## NiSbP (Cc)
r2SCAN meta-GGA results
total magnetic moment: 0.00 μB/formula unit

## LaMnAu<sub>2</sub> (No. 123)
r2SCAN meta-GGA results
remark: another spin order may be lower
total magnetic moment: 4.28 μB/formula unit